DFT results

KC2N2I in C2/m by r²SCAN+rVV10 -> enthalpy of formation 0.06 eV per atom
cubic V3Ge(110) deposited on cubic BaO(100) by r²SCAN+rVV10 with HSE06 band edges (remark: this method failed a lab check: a barrier's change between two metals on one substrate) -> n-SBH 0.17 eV, p-SBH 3.05 eV
SrCN2 in P63/mmc, (21-30) surface by DFT (r2SCAN) -> surface energy γ 0.64 J m⁻²
Mg6ZrS8 in Fm-3m by DFT (r2SCAN) -> energy above the ground-state hull 17 meV atom⁻¹, atomization energy per atom 4.32 eV per atom, theoretical density 2.88 g/cm3
SrCaPtAg in Amm2 by DFT (r2SCAN) -> Fermi-level DOS including spin-orbit effects 0.40 per eV per atom
LaCoPdP2 in P4/nmm by DFT (r2SCAN) -> incompressibility 145 GPa
ordered AgGaSe1.5S0.5 in C2 by hybrid DFT (HSE06) -> net magnetization 0.00 μ_B/atom
film of Ga0.9Zr0.1O1.55 on 4H-SiC by r²SCAN with hybrid band edges (remark: a learned potential made the glass) -> valence band offset (VBO, hole barrier) 2.499 eV
Zr2Si in I4/mcm, (001) surface by DFT (r2SCAN) -> WF 4.22 eV
MgTaCo2 in P4/mmm by r²SCAN+SOC -> net magnetization 0.33 μ_B/atom
Rb3VS4 in Pnma by hybrid DFT (HSE06) -> calculated minimum direct energy gap 2.73 eV, calculated Eg (with SOC) 2.73 eV
Sc3Hf in Imm2 by DFT (r2SCAN) -> stiffness matrix element C11 129 GPa, stiffness matrix element C12 37.3 GPa, stiffness matrix element C13 46.7 GPa, stiffness matrix element C22 111 GPa, stiffness matrix element C23 39.8 GPa, stiffness matrix element C33 126 GPa
Sc4RhIn in F-43m by DFT (r2SCAN) -> net magnetization 0.07 μ_B/atom
MnPtF6 in R-3, (01-12) surface, ending in F over 2 F, from the bulk band edges by hybrid DFT (HSE06) -> conduction band minimum below the vacuum level 5.53 eV
RbMgAsI6 in P312, Ge on As's site by hybrid DFT (HSE06) -> (1+/0) defect level above the top of the valence band 0.61 eV, (1+/0) defect level below the bottom of the conduction band 2.61 eV, (0/1-) defect level above the top of the valence band 1.17 eV, (0/1-) defect level below the bottom of the conduction band 2.05 eV
Zn2HfO4(201) surface in C2/m, terminated by O over Zn, from the bulk band edges by DFT (r2SCAN) -> surface ionisation energy 6.55 eV
Ba2OsBiO6 in R-3, +1.5% uniaxial strain along [1-100], other dimensions held by DFT (LDA) (remark: not the ground state) -> maximum local spin moment 1.787 Bohr magnetons
Ta2FeNi9 in P4/mmm by DFT (r2SCAN) -> modulus of the Fe atomic spin moment with SO coupling 3.27 Bohr magnetons, net spin moment with SOC 4.60 μB per formula unit
ordered In0.5Ga0.5Se in Cc by DFT (r2SCAN) -> calculated E_gap 0.96 eV
Mg4Rh3Cu in I4/mmm by DFT (r2SCAN) -> calculated E_gap 0.00 eV
Y12Ni6Pd in Im-3 by DFT (r2SCAN) -> interstitial electron count per f.u. 1.36
La6FeSn2 in Fm-3m by DFT (r2SCAN) -> incompressibility 40 GPa
cubic NaF(100)/orthorhombic K2PtS2(013), fit 2 by r²SCAN+rVV10 -> work of separation per unit area 0.398 J m⁻², shortest interfacial contact distance 2.64 Å, interface dipole Δ -0.588 eV
Ca10Ge6F in I-42m by DFT (r2SCAN) -> PDOS(EF) of calcium 3d orbitals per eV per atom of Ca 0.46, PDOS(EF) of germanium 4s orbitals per eV per atom of Ge 0.003, PDOS(EF) of germanium 4p orbitals per eV per atom of Ge 1.16, PDOS(EF) of fluorine 2p orbitals per eV per atom of F 0.012
BaMgGe in P4/nmm by DFT (r2SCAN) -> enthalpy of formation -0.63 eV per atom
Pt7Al in Fm-3m, uniaxial [111] strain of +3% by hybrid DFT (HSE06) (remark: doubtful: the average over energy may be far from the value at the Fermi level itself, and can even change the other way) -> density of states within about 0.2 eV of the Fermi energy 0.805 states/eV per atom
Sc3Zr in Pmmn by DFT (r2SCAN) -> enthalpy of formation 0.02 eV per atom
TbCoGe in Pnma by DFT (r2SCAN) (remark: 4f levels left out) -> calculated E_gap 0.00 eV
Y2PSe in R-3m by DFT (r2SCAN) -> PDOS(EF) of yttrium 4d orbitals per eV per atom of Y 0.55, PDOS(EF) of phosphorus 3p orbitals per eV per atom of P 0.067, PDOS(EF) of selenium 4p orbitals per eV per atom of Se 0.076
ZrTi2Ni4As4 in Pm by DFT (r2SCAN) -> mean atoms-in-molecules (AIM) charge on Zr 1.57 e, mean atoms-in-molecules (AIM) charge on Ti 1.44 e, mean atoms-in-molecules (AIM) charge on Ni -0.19 e, mean atoms-in-molecules (AIM) charge on As -0.92 e
Y3AsTe3 in P6_3/m by r²SCAN+rVV10 shifted to the HSE06 gap -> calculated absorption threshold measured from the band-gap energy 0.36 eV, direct optical absorption onset E_onset at 10 μm⁻¹ 1.98 eV, α at 589 nm (direct transitions only) 14 per μm, limiting efficiency of a 0.5-micrometre-thick solar cell based on the direct absorption spectrum 14.2 %
Sr5SnTe6 in C2/m by r²SCAN+rVV10 -> incompressibility 38 GPa